Computed values

Calculations on ordered MgTe0.5Se0.5 (P4/mmm) with MACE-MPA-0 (machine-learned potential) yield a unit cell volume of 95.20 Å³, a number of atoms in the cell of 4 and a volume per atom of 23.80 Å³. Calculations on nickel(II) telluride (NiTe) (P6_3/mmc) with GGA-PBE yield a unit cell volume of 154.3 Å³ and a number of formula units Z of 4.